Calculated properties

Formula; Space group; Method; Remark; Result
In2BiAs; I-42d; r²SCAN+rVV10; -; "crystal elongation from the Wulff construction 1; flatness of the Wulff construction 1; Wulff area ratio A_{hkl}/A_total for the dominant form 60 %; average surface energy γ_avg of the Wulff particle 0.537 J/m2; formation energy ΔE_f for a 5 nm crystallite -0.037 eV per atom; particle sphericity from the Wulff construction 0.92"
Pb8Te; I4/mmm; r²SCAN+rVV10; -; "crystal elongation from the Wulff construction 1.05; flatness of the Wulff construction 1; average surface energy γ_avg of the Wulff particle 0.44 J/m2; formation energy ΔE_f for a 5 nm crystallite 0.091 eV per atom; particle sphericity from the Wulff construction 0.98"
NaCa5Nb6O19; P21; r²SCAN; with most of the surface rearranged; "crystal elongation from the Wulff construction 1.02; flatness of the Wulff construction 1.61; Wulff area ratio A_{hkl}/A_total for the dominant form 44 %; average surface energy γ_avg of the Wulff particle 0.97 J/m2; formation energy ΔE_f for a 5 nm crystallite -2.960 eV per atom; particle sphericity from the Wulff construction 0.85"